DFT results

Q: What does harmonic phonons in HSE06 (as a correction to r2SCAN's, with PBEsol+U's Born charges) give for vanadium monoxide (VO) (#59)?
A: The HSE06 rms displacement of V along one axis at 298 K is 0.059 Å and the V phonon band center from HSE06 is 260 cm-1.